Simulation summary

- Ca3Cu2Zn2As4 (space group #164), La on the Ca site (La_{Ca}), on the 1a site, fractional coordinates 0, 0, 0: r²SCAN with HSE06 band edges 0–0 transition energy for hole capture starting from charge state 0 0.35 eV, relaxation energy for hole capture in charge state 0 0.11 eV, emission peak energy for radiative hole capture in charge state 0 0.23 eV, luminescence band width at 300 K for capture of a hole by the defect with charge 0 0.18 eV
- SrCaAu (space group #62): r²SCAN DOS at EF with SOC 0.71 per eV per atom
- HfRuPt2 (space group P4/mmm): r²SCAN real part ε1 of the complex permittivity for 633 nm light 7.3, imaginary part of the dielectric function at 633 nm 19
- NaLi2TaSe4 (space group #111): r²SCAN+rVV10 bandgap pressure coefficient αP -91.3 meV/GPa, calculated ∂Eg/∂(ln V) 0.90 eV, calculated change in the smallest direct energy gap per unit volumetric strain 0.86 eV, hydrostatic bulk modulus 9.9 GPa
- Sr2CaAu3Si6 (space group #12): optB86b-vdW (remark: doubtful: it includes the strain energy of another functional's geometry) formation energy -0.34 eV per atom
- Ti6TaZn5 (space group Immm): r²SCAN Vzz at the Ta nucleus 2.20 ×10²¹ V/m², asymmetry parameter η of the Ta EFG tensor 0.80, magnitude of the Ta quadrupole coupling constant 169 MHz, highest NQR transition frequency for Ta 33.6 MHz
- Al2InGaP3Sb (space group #38): vdW-DF3-opt1 CBM effective mass 0.15 mₑ
- orthorhombic CuS (space group #63): r²SCAN CIELAB lightness L* 51, a* -5, b* (CIELAB color) -15, chroma (C*ab) 16